Simulation summary

PBEsol gives niobium-site palladium in tetragonal IrNb (P4/mmm, #123) (1 of 16 replaced) (remark: doubtful) a substitution energy of 0.5 eV.

r²SCAN, against HSE06's band edges gives a copper interstitial in pyrochlore lutetium pyrogermanate a defect's donor level, below the conduction-band bottom of 0.42 eV, a defect's acceptor level, above the valence-band top of 4.98 eV and a defect's deepest level, from the nearer band edge of 1.76 eV.

r2SCAN predicts that trigonal NpU₂K₃O₉ (P3̄m1, #164) has an energy above hull of 13 meV/atom, a cohesive energy of 6.02 eV/atom, a density of 6.79 g/cm³ and a formation energy with spin-orbit coupling of -3.155 eV/atom.

r²SCAN with spin–orbit coupling predicts that moganite-type aluminum phosphate has a valence spin splitting of 0.00 meV, a valence spin splitting coefficient α of 0.00 eV Å, a conduction spin splitting of 0.00 meV and a conduction spin splitting coefficient α of 0.00 eV Å.